CoAgCu2 in Cmmm / DFT-PBE (remark: another spin order may be lower) / magnetic moment 1.50 μB/formula unit